Simulation summary

GGA-PBEsol gives cubic Cs4HF3 (No. 221) a unit cell volume (8 atoms) of 216.3 Å³ and a volume per atom of 27.03 Å³.
GGA-PBE predicts that Mo6PbS8 Chevrel phase has a unit cell volume (hexagonal axes, Z = 3) of 865.2 Å³.
MACE-MPA-0+D3(BJ) (machine-learned potential) gives monoclinic C6H4BrNO (No. 14) a unit cell volume of 650.2 Å³ and a number of formula units Z of 4.
r²SCAN predicts that tetragonal K2RuO2Cl4 (No. 139) has a unit cell volume (18 atoms) of 424.3 Å³.